Computed values

When Mg4Pd3Cu (space group Fmmm) is calculated with PET-MAD-S 1.6 (machine-learned potential), the cell volume (Z = 4) is 497.5 Å³.